Pb$_{3}$Sn$_{2}$ in Cmcm, No. 63; GGA-PBEsol; total magnetic moment per formula unit 0.00 μB
RbTlF$_{2}$ in Pmmn, No. 59; r²SCAN; total spin moment 0.00 μB/formula unit
K$_{2}$PbCl$_{4}$ in Pbam, No. 55; r2SCAN+rVV10; total spin moment per formula unit 0.00 μB
TaMnNi2 in P4/mmm; r²SCAN; total magnetic moment per formula unit 1.90 Bohr magnetons
SrTiPd$_{2}$Bi$_{2}$ in I$\bar{4}$2d, No. 122; r²SCAN; total magnetic moment per formula unit 0.00 μB
La2AlGe2 in C2/c; r2SCAN+rVV10; total magnetic moment per formula unit 0.67 Bohr magnetons
LuCoGa$_{5}$ in P4/mmm, No. 123; r²SCAN; magnetic moment 0.00 μB/formula unit
Li$_{4}$TaNb$_{3}$O$_{12}$ in R3, No. 146; r²SCAN; magnetic moment per formula unit 0.00 μB
Gd$_{2}$BiO$_{3}$Cl$_{3}$ in Pmmn, No. 59; GGA-PBE; magnetic moment 0.00 μB/formula unit
V$_{3}$Os$_{5}$CuGe in R3m, No. 160; r²SCAN; net magnetic moment 0.00 μB per formula unit
MgTa2O6 in I41/amd; HSE; M$_{tot}$ 0.00 μB per formula unit
Cd3MnTe4 in I-42m; r2SCAN+rVV10; magnetic moment 0.00 μB/formula unit